[r2SCAN] Ti3VRu4 [Pmmm]: energy above the ground-state hull = 11 meV per atom, cohesive energy = 6.19 eV/atom, D(EF) = 0.35 per eV per atom, bare electronic specific heat coefficient γ = 6.56 mJ/(mol K²), density = 8.78 g cm⁻³
[r²SCAN+rVV10] NaAg2PtCl8 [P2/m]: energy above the ground-state hull = 29 meV per atom, cohesive energy = 2.91 eV/atom, D(EF) = 0.18 per eV per atom, bare electronic specific heat coefficient γ = 5.0 mJ/(mol K²), density = 4.28 g cm⁻³, E_form (SOC) = -0.906 eV/atom
[r2SCAN] Ca2AlGe2 [C2/m]: energy above the ground-state hull = 50 meV per atom, cohesive energy = 3.71 eV/atom, D(EF) = 0.15 per eV per atom, bare electronic specific heat coefficient γ = 1.75 mJ/(mol K²), density = 3.64 g cm⁻³
[r2SCAN] YIrGaAl4 [P4/mmm]: energy above the ground-state hull = 35 meV per atom, cohesive energy = 4.77 eV/atom, D(EF) = 0.22 per eV per atom, bare electronic specific heat coefficient γ = 3.57 mJ/(mol K²), density = 6.05 g cm⁻³, E_form (SOC) = -0.705 eV/atom
[r2SCAN] CaCu6Ga2 [P4/mmm]: energy above the ground-state hull = 41 meV per atom, cohesive energy = 3.62 eV/atom, D(EF) = 0.34 per eV per atom, bare electronic specific heat coefficient γ = 7.20 mJ/(mol K²), density = 6.99 g cm⁻³
[r2SCAN] BaPt4Au8 [I4/mmm]: energy above the ground-state hull = 21 meV per atom, cohesive energy = 4.25 eV/atom, D(EF) = 0.46 per eV per atom, bare electronic specific heat coefficient γ = 14.0 mJ/(mol K²), density = 16.91 g cm⁻³, E_form (SOC) = -0.230 eV/atom
[r2SCAN] Sc6CoCu5 [Immm]: energy above the ground-state hull = 11 meV per atom, cohesive energy = 4.30 eV/atom, D(EF) = 0.64 per eV per atom, bare electronic specific heat coefficient γ = 18.1 mJ/(mol K²), density = 5.34 g cm⁻³
[r2SCAN] Fe3Al4 [C2/m]: energy above the ground-state hull = 0.0 meV per atom, cohesive energy = 4.30 eV/atom, D(EF) = 0.28 per eV per atom, bare electronic specific heat coefficient γ = 4.62 mJ/(mol K²), density = 4.85 g cm⁻³